SrNi$_{4}$Sn$_{2}$ (space group I4/mcm, tetragonal) | DFT (r2SCAN) | Im ε$_{inter}$ at ħω = 3 eV: 10 | Im ε$_{inter}$ at ħω = 5 eV: 7.6
MgGa2Te3Se (space group P1) | r2SCAN+rVV10 | ratio of bulk to shear moduli (K/G): 1.86 | longitudinal wave velocity: 3.42 km s⁻¹ | transverse sound velocity: 1.92 km s⁻¹ | average speed of sound: 2.13 km s⁻¹ | Debye temperature θ$_{D}$: 204 K | minimum lattice thermal conductivity: 0.42 W/m·K
Y$_{2}$RhIrIn$_{4}$ (space group Amm2, orthorhombic) | DFT (r2SCAN) | bulk elastic modulus: 100 GPa
AuZnGa$_{2}$ (space group P2$_{1}$/m, monoclinic) | DFT (r2SCAN) | mean atomic volume: 17.4 Å³/atom